First-principles data

crystal; symmetry; functional; remark; result; lab value
Cl8 Co1 Mg3; R-3m; r2SCAN+U+rVV10; -; Weiss temperature -9.6 K; -
Cu1 O5 Pd2; C2/c; r2SCAN+U; -; Weiss temperature 19 K; -
As1 Pt1 V6; Pm-3; r2SCAN; -; Weiss temperature 31 K; -
Ba2 Fe1 O6 Y1; Fm-3m; r2SCAN+U; -; Weiss temperature -60 K; -
Co1 F5 Ru1; C2/c; r2SCAN+U; -; Weiss temperature 2.4 K; -
Cs2FeO4; Pnma; r2SCAN+U; Some of its fitted couplings may be false, so none of these values can be relied on; Weiss temperature -0.60 K; Curie-Weiss temperature -25 K
B2 Ni1 O6 Pd1; R-3; r2SCAN+U; -; Weiss temperature -11 K; -
Co5 Mn1 O12; C2/m; r2SCAN+U+rVV10; -; Weiss temperature -9.2 K; -
Na3V(BO3)(PO4); P21/m; r2SCAN+U; -; Weiss temperature -1.7 K; -
Co1 Mg1 Ru1 Sn1; F-43m; r2SCAN; -; "Weiss temperature -377 K; magnon energy bandwidth 380 meV"; -
AgNiF4; Cmmm; r2SCAN; -; Weiss temperature -199 K; -
C16H16CuN4O8; P-1; r2SCAN+rVV10; -; Weiss temperature -0.22 K; -
Ba1 Cr10 O15; Cmce; r2SCAN; -; Weiss temperature -206 K; -
F8 Mn2 Sn1; C2/m; r2SCAN+U; -; Weiss temperature -20 K; -
O6 Ru1 Sr2 Tl1; C2/m; r2SCAN; -; Weiss temperature -54 K; -
Ca3Mn2Cu2As4; P-3m1; r2SCAN; -; Weiss temperature -1710 K; -
CuC10N3H9Cl2; C2; r2SCAN+rVV10; -; Weiss temperature -1.1 K; -
Eu1 Na5 Nb1 P4; Cc; r2SCAN+U; -; Weiss temperature -7.8 K; -
Ag1 Al2 B2 O7; C2; r2SCAN; -; Weiss temperature 10 K; -
CrTiTaO6; P42nm; r2SCAN+U; -; Weiss temperature -16 K; -
Hf1 Mn1 O8 Sb2; Cmmm; r2SCAN+U; -; Weiss temperature -36 K; -
Br2 Cu3 O6 Se2; C2/m; r2SCAN+U+rVV10; -; Weiss temperature -302 K; -
Cu1 Ge1 O3; P-1; r2SCAN+U; -; Weiss temperature -30 K; -
Ni1 O6 Rh1 Sr2; I4/m; r2SCAN+U; -; Weiss temperature 100 K; -